formula	symmetry	theory	result
SrCaIBr3	P21/c	a symmetry test for piezoelectricity	largest harvesting figure e31,f²/ε 0.0 GPa; hydrostatic piezoelectric coefficient 0.0 pC/N; largest piezoelectric shear coefficient 0.0 pC/N; largest coupling of a shear thickness vibration 0.0 %
CoCu2Ni2	I4/mmm	MACE-MPA-0 (machine-learned potential)	shear modulus (Hill average) 86.96 GPa; Young's modulus (Hill average) 225.7 GPa; elastic constant C11 322.8 GPa; elastic constant C12 84.58 GPa; elastic constant C13 146.2 GPa; elastic constant C33 274.6 GPa